Calculated properties

Pb4SSe3 (Imma) by r²SCAN (remark: doubtful: the cells may differ in a second way, such as a distortion that only some of them made, so their differences needn't come from the stated change) -> cell volume V 913.6 Å³, number of formula units Z 4
Pd4Ni (C2/m) by GGA-PBEsol -> cell volume V (10 atoms) 138.7 Å³
Cs3K2NpF9 (P-3m1) by r2SCAN+U -> cell volume V 345.9 Å³, number of formula units Z 1
BaGd2Sc2O7 (P42/mnm) by r²SCAN -> cell volume V (48 atoms) 665.3 Å³
Sn3S2Se (P2/m) by LDA -> cell volume V 287.6 Å³, number of atoms in the cell 12
La3AlO6 (Pm) by SevenNet-l3i5 (machine-learned potential) -> cell volume V 148.7 Å³, number of formula units Z 1, volume per atom 14.87 Å³
ScAg4 (I4/m) by HSE06 -> cell volume V 180.6 Å³, number of atoms in the cell 10
TiCrC2 (R-3m) by SevenNet-0 (machine-learned potential) -> cell volume V (hexagonal axes) 109.9 Å³, number of atoms in the cell 12
Ir3Ni2 (R-3m) by GGA-PBEsol -> cell volume V (hexagonal axes, Z = 3) 192.1 Å³
KLi(NO3)2 (R-3) by r2SCAN+rVV10 -> cell volume V (hexagonal axes) 363.3 Å³, number of atoms in the cell 30
NbNiSi (P4/nmm) by LDA -> cell volume V (Z = 2) 78.18 Å³
RbTi2NbBi4 (C2/m) by r²SCAN -> cell volume V 901.8 Å³, number of formula units Z 4
ordered Mg0.25Hg0.25Zn0.5Te (P3m1) by HSE03 -> cell volume V (8 atoms) 255.0 Å³
Cs2MoI6 (Fm-3m) by r2SCAN+rVV10 -> cell volume V 1482 Å³, number of atoms in the cell 36
Cu2CdSiTe4 (Pmn2_1) by r2SCAN+rVV10 -> cell volume V (16 atoms) 440.8 Å³
TiNb11 (P2/m) by r²SCAN -> cell volume V (Z = 1) 215.3 Å³
Ta3V3GaGe (R3) by GGA-PBE -> cell volume V (hexagonal axes, 24 atoms) 375.7 Å³, volume per atom 15.65 Å³
TiSSe (C2/m) by PBE+D3(BJ) -> cell volume V 232.1 Å³, number of atoms in the cell 12
TaTi5C3 (P31m) by HSEsol -> cell volume V (Z = 1) 115.8 Å³
KScHf2Se6 (Amm2) by GGA-PBEsol -> cell volume V 554.5 Å³, number of atoms in the cell 20, volume per atom 27.72 Å³
TaNb3C4 (Pm-3m) by PET-OMat-S (machine-learned potential) -> cell volume V (8 atoms) 91.02 Å³
RaRhCuH6 (Pbcm) by r²SCAN -> cell volume V 414.4 Å³, number of atoms in the cell 36
GaAl2PAs2 (Imm2) by GGA-PBEsol -> cell volume V 263.2 Å³, number of formula units Z 2
Ta3Re2C3 (I4/mmm) by r²SCAN -> cell volume V 193.1 Å³, number of atoms in the cell 16